DFT results

When FeNiPd4 (space group C2/m) is calculated with DFT-r2SCAN, the Fe 3d orbital occupancy per atom is 6.4, the band center ε_3d − E$_F$ of occupied Fe states is -3.77 eV, the Ni 3d orbital occupancy per atom is 8.7, the band center ε_3d − E$_F$ of occupied Ni states is -2.17 eV, the Pd 4d orbital occupancy per atom is 9.3 and the band center ε_4d − E$_F$ of occupied Pd states is -3.00 eV.
When aluminum chromium iridium oxide (AlCrIrO$_6$) (space group #102) is calculated with r²SCAN+U, the E(VB) − E(VB−1) in the spin channel of the valence-band maximum is 0.12 eV.
We ran DFT-r2SCAN on MgIr5 (space group R32) and found that its N_5d(E$_F$) of Ir in states/(eV·Ir atom) is 1.31.
We ran r²SCAN+rVV10 with HSE06 band edges on the rhombohedral Bi$_2$Se$_3$ (0001)/rhombohedral GeTe (11$\bar{2}$0) interface and found that its E$_v$(Bi$_2$Se$_3$) - E$_v$(GeTe) is -0.902 eV and its E$_c$(Bi$_2$Se$_3$) - E$_c$(GeTe) is -1.39 eV.
We ran a learned potential, harmonic, on a structure that the potential relaxed and DFT didn't on In7HfV7O28(CO4) (space group Cm) and found that its lowest Γ-point optical phonon frequency from a machine-learned potential (negative if imaginary) is 60 cm-1, its ML-potential frequency of the top Gamma-point phonon excluding the LO shift is 1135 cm-1, its lowest phonon frequency at cell-doubling wavevectors from a machine-learning potential (negative if imaginary) is 43 cm-1, its most negative phonon frequency (MLIP, 0 if no imaginary modes) is 0 cm-1, its highest phonon frequency from a machine-learned interatomic potential is 1152 cm-1 and its first moment of the normalised phonon DOS from a machine-learned potential is 412 cm-1.
When ordered Ta$_{0.25}$Nb$_{0.75}$As$_{0.25}$P$_{0.75}$ (space group #8) is calculated with DFT (LDA), the density of states within about 0.2 eV of the Fermi energy is 0.148 states/eV per atom.
When intermetallic Mg$_{12}$In$_5$Bi$_2$ (space group #12) is calculated with DFT-r2SCAN, the electronic density of states N(E$_F$) with SO coupling is 0.38 per eV per atom.
When ThK2F6 (space group Immm) is calculated with DFT-r2SCAN, the m*$_h$,b is 6.7 m₀, the hole effective mass along [001] is 15 m₀ and the a-axis hole mass m$_h$,a is 16 m₀.
We ran DFT (LDA) on Ag2PtF6 (space group R-3) (+0.75% shear strain between [1-100] and [0001]) (remark: doubtful: it relaxed to a cell whose proportions differ from the given one's by over 8%) and found that its strain energy per atom is 0.030 meV/atom and its shear stress τ is 0.093 GPa.
When FeVCl6 (space group C2/c) is calculated with r²SCAN+U+rVV10, the m$_e$* along b is 4.5 m₀ and the electron mass parallel to the a-axis is 4.8 m₀.
We ran r²SCAN+rVV10 on CuAlI2Br2 (space group C2) and found that its energy above the ground-state hull is 26 meV/atom, its atomization energy per atom is 3.05 eV atom⁻¹, its D$_{calc}$ is 4.35 g/cm³ and its ΔH$_f$ (incl. SOC) is -0.753 eV atom⁻¹.
When FePt2Cd (space group P4/mmm) is calculated with DFT-r2SCAN, the largest site-resolved magnetic moment is 3.41 μ_B, the volume magnetization μ$_{0M}$ is 0.00 T, the absolute DOS spin polarization at E$_F$ is 0.00 % and the energy gain of the FM state over the most stable alternative spin configuration is -24 meV per magnetic atom.
We ran PET-MAD-S 1.6 (machine-learned potential) on BaGaSiF (space group P4/nmm) and found that its compression modulus is 52 GPa.
We ran r²SCAN+rVV10 on C18H18O4 (space group P-1) and found that its effective hole mass along a direction 13° from the a axis is 3.1 m₀, its effective mass of holes at an angle of 10° to [01$\bar{1}$] is 3.9 m₀ and its effective mass of holes at an angle of 18° to [1$\bar{1}$$\bar{1}$] is 15 m₀.
When Ca3Cu2In7 (space group R-3m) is calculated with DFT-r2SCAN, the distance between the nearest copper and indium atoms is 2.68 Å, the NN In–In separation is 2.96 Å, the distance between the nearest calcium and copper atoms is 3.49 Å and the distance between the nearest calcium and indium atoms is 3.53 Å.
We ran AM05 on H$_6$VO$_3$F$_3$ (space group #160) (remark: doubtful: it includes the strain energy of another functional's geometry) and found that its formation energy is -1.58 eV atom⁻¹.
We ran DFT-r2SCAN on intermetallic MnZn (space group #123) (remark: doubtful) and found that its net magnetic moment μ is 1.88 μB/atom.
When calcium bismuth antimonide (Ca$_2$BiSb) (space group #160) is calculated with r²SCAN+rVV10, the bulk resistivity times mean free path along the axis where the product is largest is 518 ×10⁻¹⁶ Ω m².
When platinum tin telluride (PtSnTe) (space group #29) is calculated with r²SCAN + SOC (remark: The undoped crystal's own electrons and holes change the coefficient by 10 μV/K or more up to 10¹⁹ per cm³ at 300 K, up to 10²⁰ at 600 K and up to 10²⁰ at 900 K, and the second set's often at heavier doping and lower temperature too. Those values hang on the gap, and on giving electrons and holes the same relaxation time. r2SCAN usually makes a gap too narrow. HSE06 gives these bands a gap of 0.17 eV), the undoped electrical conductivity over relaxation time along the a axis at 300 K is 0.89 ×10¹⁸ per Ω m s, the undoped electrical conductivity over relaxation time along the a axis at 600 K is 4.2 ×10¹⁸ per Ω m s, the undoped electrical conductivity over relaxation time along the a axis at 900 K is 9.4 ×10¹⁸ per Ω m s, the intrinsic b-axis conductivity normalised by the relaxation time τ at 300 K is 0.75 ×10¹⁸ per Ω m s, the intrinsic b-axis conductivity normalised by the relaxation time τ at 600 K is 3.5 ×10¹⁸ per Ω m s and the intrinsic b-axis conductivity normalised by the relaxation time τ at 900 K is 8.2 ×10¹⁸ per Ω m s.
When radium lanthanum cobalt oxide (RaLaCo$_2$O$_5$) (space group #12) is calculated with DFT-HSE06, the theoretical bandgap is 2.24 eV.
When beryllium zinc cadmium telluride (BeZnCdTe$_3$) (space group #9) is calculated with DFT-r2SCAN, the ε(0) is 10.2.
We ran DFT-r2SCAN on ordered CuInSe$_{0.5}$S$_{1.5}$ (20$\bar{1}$) (space group #5) (S-terminated, with In beneath, from the bulk band edges) and found that its valence band maximum below the vacuum level is 5.35 eV.
We ran DFT-r2SCAN on a random alloy of Mo2.5Ta2.5Si3 (space group I4/mcm) and found that its volume per atom is 15.0 Å³/atom.
We ran LDA (VWN) on intermetallic Mg$_4$PdAg$_2$ (space group #166) and found that its density of states within about 0.2 eV of the Fermi energy is 0.376 states/eV per atom.